Simulation summary

Crystal	Symmetry	Functional	Mean force constant of Ag by r2SCAN [N/m]
alpha-AgGaO2	R-3m	r2SCAN, harmonic	142